First-principles data

Crystal & Space group & Method & ρ$_{el}$-ph (T = 300 K, lowest-resistivity direction) [μΩ cm] \\
\hline
intermetallic Zr$_4$Cu$_3$ & I4/mmm & r2SCAN meta-GGA & 34.54 \\